Calculated properties

cubic diamond (carbon)
functional: LAK
cell volume V: 45.60 Å³
number of atoms in the cell: 8

RuCu [P-6m2]
functional: DFT-PBEsol
cell volume V: 25.35 Å³
number of formula units Z: 1

Sr2LaTaN4 [C2/m]
functional: MACE-MPA-0 (machine-learned potential)
cell volume V: 253.5 Å³
number of atoms in the cell: 16
volume per atom: 15.85 Å³

TiWGeSi3 [P4mm]
functional: BEEF-vdW
cell volume V: 85.84 Å³
number of atoms in the cell: 6
volume per atom: 14.31 Å³

Zr4MoPd3 [P4/mmm]
functional: DFT (r2SCAN)
cell volume V: 148.6 Å³
number of atoms in the cell: 8
volume per atom: 18.58 Å³

HfSnS2Se2 [P2/m]
functional: PBE+D3(BJ)
cell volume V: 143.3 Å³
number of formula units Z: 1

NbNi2Fe [P4/mmm]
functional: rVV10
cell volume V (Z = 1): 52.84 Å³

Rh5CuAl4 [P4/mmm]
functional: DFT-PBEsol
cell volume V: 130.1 Å³
number of formula units Z: 1
volume per atom: 13.01 Å³

Sc4TiCd5 [P4/mmm]
functional: DFT-PBEsol
cell volume V: 205.2 Å³
number of formula units Z: 1

Y3Sc3FePd2 [P-62m]
functional: DFT-PBE
cell volume V: 201.4 Å³
number of formula units Z: 1

Sr5Bi2OTe [P4/mmm]
functional: DFT-PBEsol
cell volume V: 291.9 Å³
number of formula units Z: 1

MgCdSTe [P3m1]
functional: PW91
cell volume V: 119.2 Å³
number of formula units Z: 1

Hf3ZrO8 [I-42m]
functional: DFT (r2SCAN)
cell volume V: 267.5 Å³
number of formula units Z: 2

YScPd2Ga2 [P-3m1]
functional: DFT-PBEsol
cell volume V: 108.5 Å³
number of atoms in the cell: 6
volume per atom: 18.08 Å³

ordered Hf0.8Zr0.2Zn [P4/mmm]
functional: DFT (r2SCAN)
cell volume V: 177.7 Å³
number of atoms in the cell: 10
volume per atom: 17.77 Å³

GaAl4P5 [Imm2]
functional: MACE-MPA-0 (machine-learned potential)
cell volume V: 414.8 Å³
number of formula units Z: 2